Computed values

With r²SCAN+rVV10, we obtain for CaFe2O4-type SrIn$_2$O$_4$(100) covered by hexagonal Zr(10$\bar{1}$1) a minimum atom–atom distance between film and substrate of 2.04 angstrom and an interface dipole of 0.33 eV.